Calculated properties

| Compound | Space group | Case | Theory | Result |
|---|---|---|---|---|
| AlB₂N₂P | I4̄m2, no. 119 | +1.2% (001) biaxial strain | DFT-PBEsol | longitudinal wave speed cL in a polycrystal 11.54 km s⁻¹; aggregate shear-wave velocity VS 7.157 km s⁻¹; elastic Debye temperature θD 1111 K |
| MnSrCO₂ | Pmmm, no. 47 | - | DFT (r2SCAN) | magnetic moment per atom 0.0 μ_B/atom |
| CrKSe₂ | R3̄m, no. 166 | - | DFT (r2SCAN) | density 4.40 g/cm³; decomposition energy (negative if stable) -57 meV/atom; cohesive energy per atom 3.48 eV per atom |
| ZrTe | P-6m2 | -2.4% uniaxial strain along [0001] | DFT (r2SCAN) | average transverse strain 0.979 % |
| PdTl₂KCl₅ | P4/mmm, no. 123 | - | hybrid DFT (HSE06) | theoretical band gap 2.1 eV |
| PtPdPo₂ | P3̄m1, no. 164 | - | r2SCAN+rVV10 | V/N 23 A^3/atom |
| Li3NbS4 | P-43m | - | DFT (r2SCAN) | optical permittivity ε_opt 2.96; min. optical phonon freq. (Γ point) 94 cm-1; maximum zone-center phonon frequency with LO-TO splitting 490 cm-1; mean polar phonon frequency 383 cm-1 |
| Al₃Re₂Ge | P4mm, no. 99 | - | DFT (r2SCAN) | enthalpy of formation -0.3 eV per atom |